Ag2AuZnGa (space group P21/m) was studied in DFT (r2SCAN), where its unscreened Drude ħω_p equals 6.80 eV, its minimum unscreened plasma energy over polarizations equals 5.96 eV, its energy of the lowest-lying plasmon equals 10.69 eV, its plasmonic quality factor −ε1/ε2 at 633 nm equals 0.67, its solar energy absorption of an opaque layer equals 24 % and its visible light transmittance of a 10 nm film equals 20 %.